1. CoZn3 in Pm-3m, double counting: fixed, kelvin: 600: PBEsol+DMFT at 600 K with a fixed double counting, paramagnetic paramagnet's gap by DMFT 0.0 eV, mass enhancement by DMFT 1.5, electronic heat capacity coefficient γ by DMFT, per formula unit 10.6 mJ/(mol K²), paramagnet's largest lasting local moment along one axis by DMFT 0.3 μB, largest instantaneous local moment along one axis by DMFT 1.32 μB